paraelectric SbSI
functional: r2SCANh
cell volume V: 381.7 Å³
number of formula units Z: 4

Pd2Al in I4/mmm
functional: r2SCAN meta-GGA
cell volume V (6 atoms): 86.07 Å³
volume per atom: 14.34 Å³

tetragonal Cd2SnGeP4 in I-4
functional: r2SCAN meta-GGA
cell volume V: 383.5 Å³
number of formula units Z: 2
volume per atom: 23.97 Å³

tetragonal BaN2 in I4/mmm
functional: vdW-DF-C09
cell volume V (6 atoms): 106.3 Å³

CdMg4SeTe4 in Imm2
functional: r2SCAN+rVV10
cell volume V: 642.9 Å³
number of atoms in the cell: 20

Fe6Al2C in I4/mmm
functional: r2SCAN meta-GGA
cell volume V (Z = 2): 205.4 Å³
volume per atom: 11.41 Å³

Sc2Ir3Si in P63/mmc
functional: r2SCAN meta-GGA
cell volume V (Z = 2): 190.2 Å³
volume per atom: 15.85 Å³

orthorhombic Y3TaO7 in C2221
functional: r2SCAN meta-GGA
cell volume V (44 atoms): 586.0 Å³

AlSb
functional: PBE+D3
cell volume V: 236.7 Å³
number of formula units Z: 4

tetragonal Hf3TiO8 in P-4m2
functional: GGA-PBE
cell volume V: 133.1 Å³
number of formula units Z: 1

hexagonal Au3Ag3Ga2 in P-6m2
functional: GGA-PBEsol
cell volume V: 133.0 Å³
number of atoms in the cell: 8
volume per atom: 16.62 Å³

tetragonal Ag2InBSe4 in I-4
functional: r2SCAN meta-GGA
cell volume V (16 atoms): 375.7 Å³